r2SCAN gives Ag4Mg7La3 (space group C2/m) a permittivity at 633 nm (ε1) of -12 and a permittivity at 633 nm (ε2) of 14. r2SCAN predicts that Ta5Nb5Ir2 (space group C2/m) has a permittivity at 633 nm (ε1) of -8.5 and a permittivity at 633 nm (ε2) of 28. r2SCAN gives Sn2Cu5S7 (space group C2) a permittivity at 633 nm (ε1) of 5.9 and a permittivity at 633 nm (ε2) of 4.9. r2SCAN predicts that LaMg2InGa (space group I4mm) has a permittivity at 633 nm (ε1) of -3.0 and a permittivity at 633 nm (ε2) of 20. r2SCAN gives Nb6IrSb (space group Pm-3) a permittivity at 633 nm (ε1) of -8.7 and a permittivity at 633 nm (ε2) of 35. r2SCAN gives Zr2ZnSe4 (space group Fd-3m) a permittivity at 633 nm (ε1) of 5.3 and a permittivity at 633 nm (ε2) of 0.58. r2SCAN predicts that In5CuPtBa (space group Imm2) has a permittivity at 633 nm (ε1) of -12 and a permittivity at 633 nm (ε2) of 26. r2SCAN predicts that GaNi3La2 (space group P63/mmc) has a permittivity at 633 nm (ε1) of -5.9 and a permittivity at 633 nm (ε2) of 23. r2SCAN predicts that In9Cu2Ca (space group I41/amd) has a permittivity at 633 nm (ε1) of -28 and a permittivity at 633 nm (ε2) of 27. r2SCAN gives AgY2Ca (space group P4mm) a permittivity at 633 nm (ε1) of -4.0 and a permittivity at 633 nm (ε2) of 14. r2SCAN+U gives quadruple perovskite Mn4Cu3LaO12 a permittivity at 633 nm (ε1) of 5.7 and a permittivity at 633 nm (ε2) of 2.9. r2SCAN predicts that RhRuTaGe (space group I-4m2) has a permittivity at 633 nm (ε1) of 16 and a permittivity at 633 nm (ε2) of 25. r2SCAN gives BaCaAu2 (space group Amm2) a permittivity at 633 nm (ε1) of -3.6 and a permittivity at 633 nm (ε2) of 6.6. r2SCAN+rVV10 gives antiperovskite SnLa3N a permittivity at 633 nm (ε1) of 4.2 and a permittivity at 633 nm (ε2) of 14. r2SCAN gives Ti2Ni9In (space group P4/mmm) a permittivity at 633 nm (ε1) of -11 and a permittivity at 633 nm (ε2) of 37. r2SCAN predicts that Au5Pt (space group Cmmm) has a permittivity at 633 nm (ε1) of -9.6 and a permittivity at 633 nm (ε2) of 14.